Simulation summary

According to r²SCAN, LiSrCl3 (Pnma) has a unit-cell volume (Z = 4) of 454.4 Å³. At the GGA-PBE level, zinc-blende CdO shows a unit cell volume (Z = 4) of 136.9 Å³. At the MACE-MPA-0 (machine-learned potential) level, LaIn6 (P4/nbm) shows a volume of the conventional unit cell of 390.7 Å³, a number of formula units Z of 2 and a volume per atom of 27.91 Å³. According to HSE, Ag2ZnSiTe4 (I-42m) has a conventional cell volume (16 atoms) of 483.1 Å³. At the SevenNet-l3i5 (machine-learned potential) level, LiAlSn2O6 (R3) shows a cell volume (hexagonal axes, Z = 3) of 329.9 Å³ and a volume per atom of 11.00 Å³. According to r²SCAN, Ti2NiC2 (I4/mmm) has a volume of the unit cell of 107.5 Å³, a number of atoms in the cell of 10 and a volume per atom of 10.75 Å³. According to GGA-PBE, HfZrNbN3 (P-3m1) has a cell volume (Z = 2) of 138.1 Å³. At the SCAN+rVV10 level, HSF (P2_12_12_1) (remark: doubtful: it relaxed to a cell whose proportions differ from the given one's by over 8%) shows a conventional cell volume of 141.8 Å³ and a number of formula units Z of 4. According to PET-OMat-S (machine-learned potential), ZrNbMn2Ge2 (P4mm) has a unit cell volume of 94.56 Å³, a number of atoms in the cell of 6 and a volume per atom of 15.76 Å³. At the r²SCAN level, Ti3SnN (Cmcm) shows a cell volume V (Z = 4) of 299.0 Å³ and a volume per atom of 14.95 Å³. According to GFN1-xTB (tight binding), NbWSe4 (P-3m1) has a unit cell volume of 219.7 Å³, a number of formula units Z of 2 and a volume per atom of 18.31 Å³. At the PET-MAD-S 1.6 (machine-learned potential) level, NaSbTe2 (R3m) shows a conventional cell volume (hexagonal axes, Z = 3) of 387.8 Å³ and a volume per atom of 32.32 Å³. According to r2SCAN+rVV10, Mn3Ni (Pm-3m) (remark: doubtful) has a unit-cell volume of 41.07 Å³, a number of formula units Z of 1 and a volume per atom of 10.27 Å³. At the r2SCAN+rVV10 level, BiSbCl4 (P1) shows a conventional cell volume of 336.5 Å³ and a number of formula units Z of 2. According to HSE06+D3, NOCl (Pnma) has a conventional cell volume (Z = 4) of 256.8 Å³ and a volume per atom of 21.40 Å³. According to GGA-PBEsol, CdHg3STe3 (Amm2) has a cell volume V of 514.3 Å³ and a number of formula units Z of 2. At the BEEF-vdW level, TaVB4 (Immm) shows a unit cell volume of 103.4 Å³ and a number of formula units Z of 2. According to r²SCAN, YScNb2Ge2 (P4mm) has a volume of the unit cell (6 atoms) of 121.1 Å³. At the r2SCAN+rVV10 level, Hg3(BO3)2 (R-3c) shows a unit-cell volume (hexagonal axes, Z = 6) of 874.5 Å³ and a volume per atom of 13.25 Å³. According to GGA-PBEsol, Cd3SSe2 (Immm) has a unit cell volume of 256.8 Å³ and a number of formula units Z of 2. According to vdW-DF-cx, Zr6WPt (I4/mmm) has a unit cell volume (Z = 2) of 322.3 Å³. According to r2SCAN+rVV10, Ca3LaAs3 (R3c) has a volume of the conventional unit cell (hexagonal axes) of 1096 Å³ and a number of atoms in the cell of 42. At the MACE-MPA-0 (machine-learned potential) level, SnGe3C (Imm2) shows a conventional cell volume of 383.5 Å³ and a number of atoms in the cell of 20. According to PET-MAD-S 1.6 (machine-learned potential), TaSi2 (I4/mmm) has a cell volume of 85.84 Å³ and a number of formula units Z of 2. According to MACE-MPA-0 (machine-learned potential), Ti3V2Ge3 (P6_3/mcm) has a volume of the conventional unit cell of 243.0 Å³ and a number of atoms in the cell of 16. According to HSE, La3Lu2Al3O12 (Ia-3d) has a unit cell volume (Z = 8) of 2146 Å³. At the r2SCAN+rVV10 level, RbIO2F2 (Pca2_1) shows a unit cell volume (Z = 4) of 437.0 Å³ and a volume per atom of 18.21 Å³. According to r²SCAN, BaSrSc4O8 (F-43m) has a unit-cell volume of 823.7 Å³ and a number of formula units Z of 4. According to GFN1-xTB (tight binding), Bi2TeSe2 (Cm) has a unit cell volume (20 atoms) of 542.9 Å³ and a volume per atom of 27.15 Å³. According to SCAN, KHBr2 (I4/mcm) has a volume of the unit cell (Z = 4) of 435.3 Å³. According to PET-MAD-S 1.6 (machine-learned potential), Pb4ZnSeTe4 (R3m) has a cell volume (hexagonal axes, Z = 3) of 974.5 Å³. According to GGA-PBE, YScAlN3 (Imm2) has a unit cell volume (12 atoms) of 141.1 Å³.